Simulation summary

## MnRuSe$_2$ (P$\bar{4}$m2, tetragonal), for T = 300 K
r²SCAN+rVV10 results
frequency below which heat is carried in 100 nm grains (50%): 55 cm-1
frequency below which heat is carried in 100 nm grains (90%): 118 cm-1

## IrAsTe (P2$_1$3, cubic), for T = 600 K
DFT (r2SCAN) results
frequency below which heat is carried in 100 nm grains (50%): 80 cm-1
frequency below which heat is carried in 100 nm grains (90%): 136 cm-1

## RbGa$_3$(SeO$_3$)$_2$F$_6$ (P6$_3$mc, hexagonal), for T = 300 K
DFT (r2SCAN) results
frequency below which heat is carried in 100 nm grains (50%): 68 cm-1
frequency below which heat is carried in 100 nm grains (90%): 322 cm-1

## knebelite (MnFeSiO$_4$), for T = 600 K
r²SCAN+U results
frequency below which heat is carried in 100 nm grains (50%): 84 cm-1
frequency below which heat is carried in 100 nm grains (90%): 411 cm-1

## AgMnInTe$_3$ (Cm, monoclinic), for T = 300 K
r²SCAN+rVV10 results
frequency below which heat is carried in 100 nm grains (50%): 32 cm-1
frequency below which heat is carried in 100 nm grains (90%): 76 cm-1

## Tl2PtCl6 (#225), at 300 K
r²SCAN+rVV10 results
frequency below which heat is carried in 100 nm grains (50%): 27 cm-1
frequency below which heat is carried in 100 nm grains (90%): 160 cm-1

## MgPt$_3$O$_6$ (Cmmm, orthorhombic), for T = 600 K
DFT (r2SCAN) results
frequency below which heat is carried in 100 nm grains (50%): 102 cm-1
frequency below which heat is carried in 100 nm grains (90%): 304 cm-1

## CsHoS$_2$ (R$\bar{3}$m, rhombohedral), for T = 600 K
r²SCAN+rVV10 results
frequency below which heat is carried in 100 nm grains (50%): 56 cm-1
frequency below which heat is carried in 100 nm grains (90%): 114 cm-1